DFT results

formula  symmetry  system  method  remark  result
Cs2K2O5Te  P4_2/mnm  interstitial Co (Co(i))  r²SCAN  with the framework broken  binding energy of one added Co atom -1.37 eV
Ag2AuZn7  Cm  -  r²SCAN  -  unscreened plasma energy of free electrons 7.24 eV; least unscreened plasma energy over polarisations 6.88 eV; lowest plasmon 10.42 eV; plasmonic quality −ε1/ε2 at 633 nm 0.77; sunlight absorbed by an opaque piece 23 %; daylight through a 10 nm film 19 %